First-principles data

Compound	Space group	Case	Method	Isotropic surface stress f (tensile positive) [N/m]
TiRuO4	Cmmm, no. 65	(100) slab, O-terminated, with TiRuO2 beneath	r²SCAN	1.1
K2Co(HPO3)2·2H2O	C2/m, no. 12	(20-1) slab, K-terminated, with O beneath	r²SCAN+U	-0.1